Compound  Symmetry  System  Method  Remark  Result
BiFeVO5 (bismuth iron vanadium oxide)  P-1  -  r²SCAN+U  -  elastic stiffness constant C45 21.7 GPa; elastic stiffness constant C46 1.8 GPa; elastic stiffness constant C56 4.9 GPa
La-Rh compound La7Rh5  C2/m  -  r²SCAN with the coupling to phonons  -  electronic heat capacity coefficient calculated with r2SCAN, after any correction for spin-orbit interaction 26.43 mJ/(mol K²)
La-Au-Sn compound LaAu4Sn12  Im-3  -  r2SCAN  -  bare conduction-electron plasma energy E_p 2.77 eV; lowest plasmon excitation energy 12.65 eV; quasi-static Q_LSPR (−ε_1/ε_2) at 633 nm 0.28; solar-weighted absorptance of an optically thick sample 33 %; daylight transmittance of a 10 nm film 12 %; average interband ε₂ between 800 and 2500 nm 53
CrTaNbO6  P42nm  -  PBEsol+U  -  ε(0) 27.1
anti-Ruddlesden–Popper Ba4As2O  I4/mmm  holes  r²SCAN with spin–orbit coupling  The undoped crystal's own electrons and holes change the coefficient by 10 μV/K or more up to 10¹⁸ per cm³ at 900 K, and the second set's often at heavier doping and lower temperature too. Those values hang on the gap, and on giving electrons and holes the same relaxation time. r2SCAN usually makes a gap too narrow. HSE06 gives these bands a gap of 1.13 eV  300 K Seebeck coefficient when doped to 1e+18 carriers per cubic centimeter 401 uV/K; 300 K Seebeck coefficient when doped to 1e+19 carriers per cubic centimeter 214 uV/K; 300 K Seebeck coefficient when doped to 1e+20 carriers per cubic centimeter 92 uV/K; 300 K Seebeck coefficient when doped to 1e+21 carriers per cubic centimeter 67 uV/K
CaGeO3 perovskite  Pnma  -  BLYP  -  elastic stiffness coefficient c33 270 GPa; elastic stiffness coefficient c44 100 GPa; elastic stiffness coefficient c66 121 GPa
La6Au2ON  P2_1/c  -  r²SCAN+rVV10  -  density of states at the Fermi level with spin-orbit coupling 0.62 per eV per atom
Cu-Zn-Al compound Cu5ZnAl  Cmcm  -  r2SCAN  -  bare conduction-electron plasma energy E_p 6.57 eV; lowest unscreened intraband plasma energy over electric-field directions 6.41 eV; lowest plasmon excitation energy 12.58 eV; quasi-static Q_LSPR (−ε_1/ε_2) at 633 nm 1.7; solar-weighted absorptance of an optically thick sample 25 %; daylight transmittance of a 10 nm film 38 %